DFT results

- intermetallic MnPd5Au6 [Cmmm, No. 65]: r2SCAN volume of the conventional unit cell 387.8 Å³, number of atoms in the cell 24, volume per atom 16.16 Å³
- BiSb3S2Se2Te2 [Pm, No. 6]: PET-MAD-S 1.6+D3(BJ) (machine-learned potential) volume of the conventional unit cell (10 atoms) 290.9 Å³, volume per atom 29.09 Å³
- magnesium metastannate [R3c, No. 161]: MACE-MPA-0 (machine-learned potential) volume of the conventional unit cell (hexagonal axes) 346.1 Å³, number of formula units Z 6
- ThSi2-type yttrium disilicide [I41/amd, No. 141]: HSE06 volume of the conventional unit cell (Z = 4) 228.8 Å³
- intermetallic V5Mo3 [P4/mmm, No. 123]: r2SCAN volume of the conventional unit cell 112.2 Å³, number of atoms in the cell 8
- ScNiSi [Pnma]: r2SCAN+rVV10 volume of the conventional unit cell (12 atoms) 175.4 Å³
- Sn3MgC4N8 [R-3m, No. 166]: PET-MAD-S 1.6 (machine-learned potential) volume of the conventional unit cell (hexagonal axes) 711.6 Å³, number of atoms in the cell 48
- silver(I) oxide [Fm-3m, No. 225]: HSE06 volume of the conventional unit cell 189.1 Å³, number of atoms in the cell 12
- 3R delafossite CuYO2: PBEsol volume of the conventional unit cell (hexagonal axes, 12 atoms) 180.6 Å³, volume per atom 15.05 Å³
- intermetallic TiTaPdAl3 [Amm2, No. 38]: r2SCAN volume of the conventional unit cell 187.6 Å³, number of formula units Z 2
- Ti8PbSi3N4 [R-3m]: HISS volume of the conventional unit cell (hexagonal axes) 615.3 Å³, number of atoms in the cell 48
- intermetallic PrMg4Zn [R3m, No. 160]: r2SCAN volume of the conventional unit cell (hexagonal axes, 18 atoms) 421.7 Å³, volume per atom 23.43 Å³
- barium gallium nitride (BaGaN) [C2/m, No. 12]: HSE06 volume of the conventional unit cell (Z = 4) 286.0 Å³, volume per atom 23.83 Å³
- intermetallic Mg6ZnSn [P4/mmm, No. 123]: r2SCAN volume of the conventional unit cell 168.2 Å³, number of formula units Z 1
- CuAu-ordered AlGaN2 [P-4m2, No. 115]: PBEsol volume of the conventional unit cell 43.66 Å³, number of formula units Z 1, volume per atom 10.91 Å³
- CSi3 [P-3m1, No. 164]: LDA volume of the conventional unit cell 114.3 Å³, number of formula units Z 2
- intermetallic CaHfIrZn [F-43m, No. 216]: PBEsol volume of the conventional unit cell (Z = 4) 292.9 Å³, volume per atom 18.30 Å³
- intermetallic BaRhIrSn2 [I-4m2, No. 119]: PET-OMat-S (machine-learned potential) volume of the conventional unit cell (Z = 2) 247.4 Å³
- Ba4SO3 [P-43m]: revTPSS volume of the conventional unit cell 235.8 Å³, number of atoms in the cell 8
- strontium europium fluoride (SrEuF4) [P4/mmm, No. 123]: r2SCAN volume of the conventional unit cell (Z = 1) 97.50 Å³
- beta-Y2NCl3 [C2/m, No. 12]: PET-OMAD-S (machine-learned potential) volume of the conventional unit cell (Z = 4) 531.3 Å³
- C8H12F6N3P [P-1, No. 2]: r2SCAN+rVV10 volume of the conventional unit cell (60 atoms) 557.4 Å³
- sodium copper sulfide (NaCuS) [P63/mmc, No. 194]: SCAN volume of the conventional unit cell (Z = 2) 104.5 Å³
- yttrium bismuth copper oxide (YBi2Cu3O6) [C2/m, No. 12]: HSE06 volume of the conventional unit cell 395.7 Å³, number of formula units Z 2, volume per atom 16.49 Å³
- C4H10N2O2 [Pnma, No. 62]: r2SCAN+rVV10 volume of the conventional unit cell 661.7 Å³, number of atoms in the cell 72, volume per atom 9.190 Å³
- cadmium sulphate [Cmcm, No. 63]: SevenNet-0 (machine-learned potential) volume of the conventional unit cell 306.6 Å³, number of formula units Z 4
- cesium lithium zirconium fluoride (CsLiZrF6) [P312, No. 149]: HSE06 volume of the conventional unit cell 171.1 Å³, number of formula units Z 1, volume per atom 19.01 Å³
- beta-K2SO4-type cesium tetrachlorozincate: r2SCAN+rVV10 volume of the conventional unit cell (28 atoms) 897.1 Å³, volume per atom 32.04 Å³
- MnCaB2O5 [P21/c, No. 14]: r2SCAN+U volume of the conventional unit cell 782.6 Å³, number of formula units Z 8, volume per atom 10.87 Å³
- In2TeSe [P63mc]: LDA volume of the conventional unit cell 251.3 Å³, number of atoms in the cell 8
- ZnTe [F-43m]: MS2 volume of the conventional unit cell (Z = 4) 222.7 Å³
- Zr2HfGeO8 [I4/mmm, No. 139]: MACE-MPA-0 (machine-learned potential) volume of the conventional unit cell (24 atoms) 259.9 Å³, volume per atom 10.83 Å³